Simulation summary

Compound  Symmetry  Functional  Result
δ-GaSe  -  PET-OMat-S+D3(BJ) (machine-learned potential)  unit cell volume (Z = 8) 392.6 Å³; volume per atom 24.54 Å³
RbAuS  Cmcm  rev-vdW-DF2  unit cell volume 355.7 Å³; number of formula units Z 4; volume per atom 29.64 Å³
HfRuCu4  F-43m  DFT-LDA  unit cell volume (24 atoms) 300.7 Å³
BaBiAsO6  P312  MACE-MPA-0 (machine-learned potential)  unit cell volume 146.0 Å³; number of formula units Z 1; volume per atom 16.22 Å³
NbWSe4  Pm  rVV10  unit cell volume 131.7 Å³; number of formula units Z 1
CsCdCO3F  P-6m2  BLYP  unit cell volume (7 atoms) 120.0 Å³
TlGeSbO6  P-31c  r²SCAN  unit cell volume 214.4 Å³; number of atoms in the cell 18; volume per atom 11.91 Å³
Li2Mn2Cl7  C2/m  r²SCAN+U+rVV10  unit cell volume (Z = 2) 536.4 Å³
SrRh3O6  P21/m  GGA-PBEsol  unit cell volume 547.6 Å³; number of atoms in the cell 40
BeZn2S2Te  Imm2  PET-MAD-S 1.6 (machine-learned potential)  unit cell volume 246.1 Å³; number of atoms in the cell 12; volume per atom 20.50 Å³
fcc Pd  -  revPBE  unit cell volume 62.74 Å³; number of atoms in the cell 4
V2O5  P-1  GGA-PBEsol  unit cell volume (Z = 2) 180.6 Å³